Simulation summary

| Compound | Symmetry | Functional | Result |
|---|---|---|---|
| La7Ga3 | #186 | r2SCAN meta-GGA | AFM–PM transition temperature T_N 229 K; mean-field critical temperature 332 K; paramagnetic Curie–Weiss temperature 64 K; magnon bandwidth 491 meV |
| MnFe6P4 | #187 | r2SCAN meta-GGA | principal component of the electric field gradient at the manganese site -0.11 ×10²¹ V/m²; electric field gradient asymmetry η at the manganese nucleus 0.00; unsigned quadrupole coupling constant (QCC) of Mn 0.911 MHz; Mn NQR frequency ν_NQR (highest line) 0.273 MHz |